compound & symmetry & theory & remark & result \\
\hline
Zr2O & Pnnm & r²SCAN+SOC & - & conventional cell volume 95.29 Å³; number of atoms in the cell 6 \\
monoclinic Zn$_{3}$SnSe$_{2}$STe & Cm, No. 8 & DFT (r2SCAN) & - & conventional cell volume 406.8 Å³; number of formula units Z 2; volume per atom 25.42 Å³ \\
monoclinic BeLi$_{2}$O$_{2}$ & P2$_{1}$/c, No. 14 & DFT (r2SCAN) & - & conventional cell volume (Z = 4) 153.8 Å³; volume per atom 7.690 Å³ \\
MgZn2Ga2O6 & R3m & DFT (PBEsol) & - & conventional cell volume (hexagonal axes) 365.9 Å³; number of atoms in the cell 33 \\
tetragonal BeCN$_{2}$ & I4$_{1}$22, No. 98 & DFT (r2SCAN) & - & conventional cell volume (Z = 8) 454.4 Å³ \\
BaCaSn2Te2O12 & P312 & DFT (r2SCAN) & - & conventional cell volume 526.3 Å³; number of formula units Z 2 \\
LaAu2 & P6/mmm & DFT (PBEsol) & - & conventional cell volume (Z = 1) 69.92 Å³ \\
cubic Ir$_{4}$MnEr & F$\bar{4}$3m, No. 216 & DFT (PBEsol) & not the ground state & conventional cell volume (24 atoms) 396.0 Å³ \\